At the r2SCAN+rVV10 level, Sb4TeS2 (R-3m) shows a volume of the conventional unit cell (hexagonal axes, Z = 3) of 589.1 Å³. According to rMS-RPBEl, Al2Ga3N4P (Imm2, orthorhombic) has a unit cell volume (Z = 2) of 255.2 Å³ and a volume per atom of 12.76 Å³. At the AM05 level, CdSnGe2As4 (I-4, tetragonal) shows a unit-cell volume (Z = 2) of 428.6 Å³. At the r2SCAN+rVV10 level, Ag2Ir5 (I4/mmm, tetragonal) shows a unit-cell volume (Z = 2) of 207.7 Å³. At the r2SCAN level, WRu7 (P-6m2) shows a unit-cell volume (8 atoms) of 110.2 Å³. At the r2SCAN level, LaCN2Cl (P21/m) shows a unit cell volume (10 atoms) of 160.8 Å³. According to PBEsol, In3Sb2 (P-3m1, trigonal) has a unit cell volume of 147.9 Å³, a number of atoms in the cell of 5 and a volume per atom of 29.58 Å³. At the GAM level, Mg4La4Li3CdIn4 (P-43m) shows a unit cell volume of 422.8 Å³ and a number of formula units Z of 1. At the HSE06+D3 level, W4(N2)(N3H)(N3)22 (P1) shows a cell volume V of 1162 Å³ and a number of atoms in the cell of 76. At the PBEsol level, YAl4N5 (Immm, orthorhombic) shows a unit cell volume of 193.4 Å³ and a number of formula units Z of 2. According to PBE, Zr2Ti2Fe5Ni3 (P63/mmc, hexagonal) has a unit-cell volume (24 atoms) of 323.3 Å³. According to rMS-RPBEl, Zr5VN6 (P-3m1, trigonal) (remark: not the ground state; doubtful) has a unit-cell volume (Z = 1) of 138.6 Å³. According to r2SCAN+rVV10, Rh2Al2Bi (C2/m) has a unit cell volume (Z = 16) of 1394 Å³. At the PET-OMat-S (machine-learned potential) level, Cd3PSb (Pmm2, orthorhombic) shows a unit-cell volume (5 atoms) of 140.1 Å³. At the r2SCAN+rVV10 level, Al3AsS3 (Pc) shows a unit cell volume of 310.2 Å³ and a number of formula units Z of 2. At the r2SCAN level, BaSc2As2O (P4/mmm, tetragonal) shows a unit cell volume (Z = 1) of 132.3 Å³.